Simulation summary

cuprous aluminate [#194] by r2SCAN+U -> volume of the conventional unit cell 158.9 Å³, number of atoms in the cell 16
CuAgHgSiS4 [I-4] by mBEEF -> unit cell volume 335.1 Å³, number of atoms in the cell 16